{"compound": "Ga7 La3 Pt4", "space_group": "No. 12", "method": "r2SCAN", "R(450 nm) [%]": 52, "R(550 nm) [%]": 60, "R(633 nm) [%]": 63, "R(650 nm) [%]": 63}
{"compound": "Fe1 Ni2 Pt9", "space_group": "No. 123", "method": "r2SCAN", "Fe-site μ_spin magnitude (incl. SOC) [μB]": 3.53, "Ni-site μ_spin magnitude (incl. SOC) [μB]": 0.96, "Pt-site μ_spin magnitude (incl. SOC) [μB]": 0.28, "spin contribution to the total magnetic moment with SOC [μB per formula unit]": 7.71}
{"compound": "Br4 Cu1 Li2 Na1", "space_group": "No. 121", "system": "H interstitial", "method": "HSE06", "(0/1+) charge transition level above the VBM [eV]": 1.13, "(0/1+) charge transition level below the CBM [eV]": 2.90, "(1-/0) charge transition level above the VBM [eV]": 1.76, "(1-/0) charge transition level below the CBM [eV]": 2.27}
{"compound": "γ-sodium aluminum dioxide", "method": "r2SCAN", "mean atomic volume [A^3/atom]": 12.4}
{"compound": "Ag4 Pd3", "space_group": "No. 12", "method": "r2SCAN", "ρλ product along the least favorable axis [×10⁻¹⁶ Ω m²]": 13.8}
{"compound": "Hf1 Mg3 Zr12", "space_group": "No. 123", "system": "neutral Hf interstitial, vs. pure elements, 32 atoms/cell", "method": "HSE06", "remark": "doubtful: it includes the strain energy of another functional's geometry", "ΔE_f [eV]": 4.14}
{"compound": "Cr1 Ir3 Ti4", "space_group": "No. 123", "method": "r2SCAN + SOC", "magnetic anisotropy constant K [MJ/m³]": 0.035, "E_MCA [meV per magnetic atom]": 0.025}
{"compound": "N1 Sc2 Zn1 Zr1", "space_group": "No. 123", "method": "r2SCAN", "Zr NQCC (absolute value) [MHz]": 70.4, "highest nuclear quadrupole resonance frequency of zirconium [MHz]": 21.1, "principal component of the electric field gradient at the zinc site [×10²¹ V/m²]": 0.94, "EFG asymmetry parameter η at the Zn site": 0.00, "Zn NQCC (absolute value) [MHz]": 2.77, "highest nuclear quadrupole resonance frequency of zinc [MHz]": 0.830}
{"compound": "anti-bixbyite trimagnesium dinitride", "system": "C dopant on a N site, position 8a, x/a = 0, y/b = 0, z/c = 0", "method": "r2SCAN with HSE06 band edges", "(1+/2+) charge transition level above the VBM [eV]": 0.25, "(1+/2+) charge transition level below the CBM [eV]": 2.50, "(0/1+) charge transition level above the VBM [eV]": 1.00, "(0/1+) charge transition level below the CBM [eV]": 1.75, "(1-/0) charge transition level above the VBM [eV]": 1.78, "(1-/0) charge transition level below the CBM [eV]": 0.97}
{"compound": "Pnnm OsSb2(010) on Pnnm RuSb2(010), fit 3", "method": "r2SCAN+rVV10", "ideal work of separation (W_sep) [J m-2]": 3.07, "shortest distance across the interface [Å]": 2.64, "interfacial dipole energy [eV]": 0.0208}
{"compound": "Cu1 Ge1 La3 Se7", "space_group": "No. 173", "system": "Sb dopant on a Ge site, optimal growth conditions for forming the defect", "method": "r2SCAN+rVV10 with HSE06 band edges", "formation energy E_f of the defect with charge +1 for a Fermi level at the top of the valence band [eV]": -0.43, "formation energy E_f of the defect with charge 0 for a Fermi level at the top of the valence band [eV]": 0.69, "formation energy E_f of the defect with charge -1 for a Fermi level at the top of the valence band [eV]": 2.04}
{"compound": "Mn3FeCo4", "space_group": "P4/mmm", "method": "r2SCAN", "stiffness matrix element C11 [GPa]": 329, "stiffness matrix element C12 [GPa]": 145, "stiffness matrix element C13 [GPa]": 143, "stiffness matrix element C33 [GPa]": 321, "stiffness matrix element C44 [GPa]": 141, "stiffness matrix element C66 [GPa]": 136}
{"compound": "In3 Pd1 Sn2 Sr3", "space_group": "No. 189", "method": "r2SCAN", "formation energy per atom [eV/atom]": -0.67}
{"compound": "Bi2 La1 Li3", "space_group": "No. 164", "method": "r2SCAN", "Bi NQCC (absolute value) [MHz]": 33.5, "highest nuclear quadrupole resonance frequency of bismuth [MHz]": 5.58}
{"compound": "As4 Ga4 Hg1 Se1", "space_group": "No. 160", "system": "at 300 kelvin", "method": "r2SCAN+rVV10", "median phonon mean free path for heat conduction [nm]": 18, "median group velocity of heat-carrying phonons [km s⁻¹]": 1.8, "median lifetime of heat-carrying phonons [ps]": 9.6}
{"compound": "Ca1 F12 Sb2", "space_group": "No. 2", "method": "GW (G0W0 from r2SCAN)", "calculated minimum direct band gap [eV]": 10.13, "QP weight at the VBM": 0.80, "Z_CBM": 0.87, "calculated SOC-corrected band gap [eV]": 10.12, "calculated SOC-corrected minimum direct gap [eV]": 10.12}
{"compound": "Y2CrO6", "space_group": "C2/c", "system": "electrons", "method": "HSE06 + SOC", "Seebeck coefficient at 900 K and a carrier concentration of 1e+18 cm⁻³ [μV/K]": -846, "Seebeck coefficient at 900 K and a carrier concentration of 1e+19 cm⁻³ [μV/K]": -647, "Seebeck coefficient at 900 K and a carrier concentration of 1e+20 cm⁻³ [μV/K]": -449, "Seebeck coefficient at 900 K and a carrier concentration of 1e+21 cm⁻³ [μV/K]": -254}
{"compound": "Ba1 Mg1 Te4 Ti1", "space_group": "No. 82", "method": "r2SCAN+rVV10", "formation energy per atom [eV/atom]": -1.11}
{"compound": "(001)-oriented F1 H4 N1 O4 S1 Sn1 surface", "space_group": "No. 14", "system": "outermost layer HO (out of HO2), subsurface O, NS (out of NHS), H (out of NHS), O, 2 H, F, O (out of HO2), Sn, Sn, HO2, F, O, 2 H, O, NHS, NHS, O, 2 H, O, F, HO2 and Sn", "method": "r2SCAN+rVV10", "offset of occupied surface levels above the VB edge [eV]": 0.83, "offset of the empty surface band minimum below the bulk CBM [eV]": 1.03, "azimuthally averaged tensile surface stress [N/m]": -0.1}
{"compound": "2H-MoS2", "space_group": "P63/mmc", "system": "P on S's site", "method": "HSE06", "remark": "shallow levels aren't counted", "charge state with the lowest formation energy at every E_F in the gap [e]": -1}
{"compound": "PbSi7C3Ge5", "space_group": "R3m", "system": "at 12 GPa", "method": "OFR2", "N(E) within ~0.4 eV of E_F [states/eV per atom]": 0.119}
{"compound": "LaY3Pd2", "space_group": "Pmc21", "method": "r2SCAN", "average La Bader charge [e]": 1.02, "average Y Bader charge [e]": 1.38, "average Pd Bader charge [e]": -2.58}
{"compound": "V2RhIr5", "space_group": "Amm2", "method": "r2SCAN", "bare conduction-electron plasma energy E_p [eV]": 4.76, "minimum Drude plasma frequency over polarization directions [eV]": 4.44, "solar absorptance at zero transmittance [%]": 34, "VLT (10 nm film) [%]": 6, "bandwidth of hyperbolic dispersion [eV]": 0.00, "mean interband ε″ (800–2500 nm)": 42}
{"compound": "Ba2 Pd1 Pt2", "space_group": "No. 15", "method": "r2SCAN", "DOS at E_F with SOC [per eV per atom]": 0.27}